Simulation summary

formula, symmetry, functional, powder-averaged static d [pm/V], largest static d for like polarisations [pm/V]
AgNbCl₆, P312, "r2SCAN, static, by perturbation theory", 33.21, 48.12
SrRuPbH₆, F4̄3m, "r2SCAN, static, by perturbation theory", 35.40, 48.36
Li₂Zn₂In₃P₅, I4̄m2, "r2SCAN, static, by perturbation theory", 64.25, 87.78